Crystal & Symmetry & Case & experimental value & Theory & Result \\
\hline
YBO3(100)/SnSe(010) [Cmcm] heterostructure & - & - & - & r2SCAN+rVV10 with HSE06 band edges & valence offset (film less substrate) -3.22 eV; conduction offset (film less substrate) 3.41 eV \\
TlZnMoF6 (thallium zinc molybdenum fluoride) & Imma, orthorhombic & - & - & r2SCAN+U & hole mass (along c) 26 m_e; hole mass (along b) 39 m_e; hole mass (along a) 48 m_e \\
InP0.5Sb0.5/Al0.25Ga0.75Sb heterostructure (substrate: Al0.25Ga0.75Sb(001)) & - & - & - & HSE06 + spin-orbit coupling & electron barrier from the first layer into the second 0.576 eV; hole barrier from the first layer into the second -0.186 eV; theoretical first layer's gap 0.482 eV; theoretical second layer's gap 0.872 eV \\
CsAlAsH & P3m1 & +1.6% biaxial strain in the (0001) plane & - & evGW@r2SCAN & theoretical smallest direct gap 3.362 eV \\
SrIn2Se4 (strontium indium selenide) & Fddd, orthorhombic & vacancy on the strontium sublattice (V(Sr)), 8b lattice site, (x, y, z) = (0.12, 0.12, 0.62), growth limit where this defect forms most easily & - & r2SCAN+rVV10 with HSE06 band edges & formation energy with Fermi level in mid gap 1.18 eV \\
Mg3Pd12Pt & P4/mmm & - & - & r2SCAN meta-GGA & mean Bader basin volume (Mg) 5.3 Å³; mean Bader basin volume (Pd) 17.4 Å³; mean Bader basin volume (Pt) 17.0 Å³ \\
Cu2ZnSiTeS3 & Cm & (010) surface, ending in S over Cu & - & r2SCAN meta-GGA & tensile surface stress averaged over directions 0.2 N/m \\
CdBe2Se3 & Cmc21 & temperature: 900, bands: hse06, carriers: electrons, doping: 19 & - & perturbation theory (r2SCAN) & electronic permittivity, as AMSET was given it 6.0 \\
intermetallic ScNbRh2 & P4/mmm, tetragonal & - & - & r2SCAN meta-GGA & colour CIELAB (L*) 80; colour CIELAB (a*) 0.00; colour CIELAB (b*) 8; colour CIELAB (C*) 8 \\
intermetallic Ba2Mg5Zn12 & R-3m, rhombohedral & - & - & r2SCAN meta-GGA & reflectance (450 nm) 69 %; reflectance (550 nm) 71 %; reflectance (633 nm) 72 %; reflectance (650 nm) 72 % \\
InSnF3 & Cmcm & - & - & r2SCAN+rVV10 shifted to the HSE06 gap & refractive index at 589 nm (along a) 2.16; refractive index at 589 nm (along b) 2.16; refractive index at 589 nm (along c) 2.59 \\
V2MoMnB4 & Pmm2 & - & - & r2SCAN meta-GGA & largest atomic moment 2.50 μB; magnetisation 0.00 T; size of the spin polarisation at Fermi level 0.00 %; lead of parallel spins over the best other order -19 meV per magnetic atom \\
BaCoF4 (barium cobalt fluoride) & Cmc2_1, orthorhombic & - & ordered moment = 3.4 μB (for Co, 4.7 K) & revPBE & spin moment of Co 2.53 μB \\
P42/mnm GeO2(100) on I4/mmm Sr2ZnN2(001) & - & - & - & r2SCAN+rVV10 with HSE06 band edges & valence offset (film less substrate) -3.96 eV; conduction offset (film less substrate) -1.84 eV \\
BHf5N4 & I4/m, tetragonal & compare: mixture & - & LDA against the same mixture relaxed again & energy in LDA above the mixture of its competing phases 6 meV per atom \\
ScCrBr6 & P-31c & - & - & r2SCAN+U+rVV10 & mean Bader basin volume (Sc) 10.2 Å³; mean Bader basin volume (Cr) 10.1 Å³; mean Bader basin volume (Br) 34.5 Å³ \\
Au6Ga & R-3 & - & - & r2SCAN meta-GGA & volume 17.4 Å³ per atom \\
Sr2RuIrO6 (strontium ruthenium iridium oxide) & R-3, rhombohedral & - & - & HSE06 hybrid DFT & theoretical least direct gap 0.85 eV \\
AgMg2F5 & Cmcm & - & - & r2SCAN meta-GGA & shear modulus 30.2 GPa; Young's modulus 80.1 GPa; Poisson ratio 0.33; density 4.22 g/cm³; hydrostatic bulk modulus 70.8 GPa; universal anisotropy index 0.55 \\
Al2Cu2Se3Te & C2, monoclinic & - & - & r2SCAN meta-GGA & lowest frequency by r2SCAN among the optical phonons at the zone's centre and the waves that double the cell 51 cm⁻¹ \\
La2AlRhO6 (lanthanum aluminum rhodium oxide) & Fm-3m, cubic & - & - & r2SCAN meta-GGA & formation energy -2.94 eV per atom \\
RbIO3 & R3m & - & - & r2SCAN+D4 & static dielectric constant 7.4 \\
Mg2Zn3S5 & R3m & +3.38% shear strain between [1-100] and [11-20] & - & r2SCAN meta-GGA & theoretical band gap 2.86 eV \\
Ti3PtS8 (titanium platinum sulfide) & P-3m1, trigonal & - & - & HSE06+D3 & theoretical smallest direct gap 1.212 eV \\